Calculated properties

At the r²SCAN+rVV10 level, Cu3WTe4 in P-43m shows a magnetic moment of 0.1 μB per atom.

At the DFT-r2SCAN level, Cs4PaO5 in P-1 shows a magnetic moment of 0.0 μB per atom.

At the DFT-r2SCAN level, Ti5W3In2 in P4/mmm (remark: the magnetic order is undecided) shows a magnetic moment of 0.0 μB per atom.

According to DFT-r2SCAN, Pd13Pt3 in Amm2 has a magnetic moment of 0.4 μB per atom.

At the DFT (LDA) level, FePt2Ni in P4/mmm shows a magnetic moment of 1.1 μB per atom.

At the DFT-r2SCAN level, Ru2Sb3Te in Pm shows a magnetic moment of 0.0 μB per atom.

According to PBEsol+U+SOC, MnAlF5 in Immm (ε_biax = +2.4% in the (100) plane) has a magnetic moment of 0.7 μB per atom.

According to DFT-r2SCAN, SrCo4Al8 in I4/mmm has a magnetic moment of 0.3 μB per atom.

At the r²SCAN+rVV10 level, TlReCl6 in C2/c shows a magnetic moment of 0.2 μB per atom.

According to DFT-r2SCAN, UCu5 in F-43m has a magnetic moment of 0.0 μB per atom.

According to r²SCAN+rVV10, CaYTe2 in P4/nmm has a magnetic moment of 0.0 μB per atom.

According to HSEsol, Y2NiF8 in C2/m has a magnetic moment of 0.2 μB per atom.

According to r²SCANh, cobalt ludwigite (Co3O2(BO3)) has a magnetic moment of 0.3 μB per atom.

According to DFT-r2SCAN, V3NiC in P21/m has a magnetic moment of 0.0 μB per atom.

At the r²SCAN+rVV10 level, CeGdSbI2 in P3m1 shows a magnetic moment of 0.0 μB per atom.

According to DFT-PBEsol, BaBiO3 in P-1 has a magnetic moment of 0.0 μB per atom.